We ran r²SCAN on OsLiB (Fdd2, no. 43) and found that its bulk modulus is 158 GPa.

We ran a constant relaxation time in r2SCAN with spin-orbit coupling on MgSrSbH (P3m1, no. 156) (temperature: 600, doping: 20) and found that its thermopower at 600 K for electron doping of 10²⁰ cm⁻³ within the constant scattering time approximation is -225 uV/K and its constant-relaxation-time thermoelectric power for 10²⁰ holes/cm³ at 600 K is 173 uV/K.

Experimentally, CsH (Fm-3m) has a band gap of 4.4 eV (at zero pressure). When rock salt cesium hydride is calculated with PBEsol, the calculated band gap E$_g$ is 2.05 eV.

When a sheet of Ga2TeSe (P3m1) (1 layer) is calculated with PBE+D3(BJ), the cleavage energy E$_{cl}$ is 0.31 J m-2.

When HgMg$_2$Ba$_2$ (I4/mmm, no. 139) is calculated with r2SCAN, from the optical spectrum, the free-carrier plasma frequency ω$_p$ is 4.33 eV.

When HfCuCsTe$_2$Se (Cmcm, no. 63) is calculated with r²SCAN, the calculated min. direct gap is 0.25 eV.

We ran PBE on PdErSi (Imm2, no. 44) and found that its density is 9.01 g/cm^3 and its DOS at the Fermi level is 0.58 per eV per atom.

We ran r²SCAN on Co$_2$Ge$_3$Se$_4$S$_4$ (I$\bar{4}$, no. 82) and found that its largest altermagnetic band splitting is 0.47 eV, its mean altermagnetic band splitting is 0.121 eV and its stabilization energy of the best altermagnetic state over the best non-altermagnetic state is 0.3 meV per magnetic atom.

When NbTi$_2$H$_2$ (I4/mmm, no. 139) is calculated with r2SCAN+D3, the density is 5.76 g/cm^3, the E$_{compound}$ − E$_{competing}$ phases is 94 meV per atom and the DOS at the Fermi level is 0.97 per eV per atom.

We ran PBE on L10 titanium aluminide (remark: without LO-TO splitting) and found that its highest Γ-point phonon frequency is 299 cm-1.

We ran PET-MAD-S 1.6 (machine-learned potential) on BeCd$_2$S$_2$Se (Imm2, no. 44) and found that its Voigt–Reuss–Hill shear modulus is 25.54 GPa, its Hill Young's modulus E$_H$ is 67.77 GPa, its ν$_H$ is 0.327, its speed of sound (longitudinal, polycrystalline) is 4.588 km/s, its transverse elastic wave velocity in the polycrystal is 2.328 km/s and its Debye temperature Θ$_D$ from the average sound velocity is 276.7 K.

When Cr$_2$TeO$_5$ (P2$_1$/m, no. 11) (double counting: following, kelvin: 600) is calculated with PBEsol+DMFT at 600 K, paramagnetic, the PM-phase electronic gap within DMFT is 2.4 eV, the largest screened local moment along one axis from paramagnetic DMFT is 2.9 Bohr magnetons and the largest single-axis instantaneous local moment from dynamical mean-field theory is 3.07 Bohr magnetons.

When TiHf2Si6 (C222) is calculated with r²SCAN, the calculated band gap E$_g$ is 0.00 eV.

When Cs$_2$Te$_3$ (Cmc2$_1$, no. 36) is calculated with r2SCAN+rVV10, the bulk modulus is 14 GPa.

In experiments on FeSbO4 (rutile, P42/mnm), the density is 6 g/cm³ (powder). We ran r2SCAN+U on FeSbO$_4$ (iron antimonate) (P2$_1$/c, no. 14) and found that its density is 6.01 g/cm^3.

We ran r²SCAN on Co$_2$CaGe$_2$ (I4/mmm, no. 139) and found that its maximum zone-center phonon frequency without the nonanalytic correction is 306 cm-1, its minimum optical vibrational frequency is 153 cm-1 and its frequency ω for in-phase motion of calcium and its periodic copies is 178 cm-1.